Simulation summary

* palladium cobalt nickel germanide (PdCo2NiGe2) [P3m1]: DFT (PBEsol) unit-cell volume 72.25 Å³, number of atoms in the cell 6
* Mo-Ni-Cu-Al compound Mo2NiCuAl6 [Amm2]: DFT (PBEsol) unit-cell volume 279.9 Å³, number of atoms in the cell 20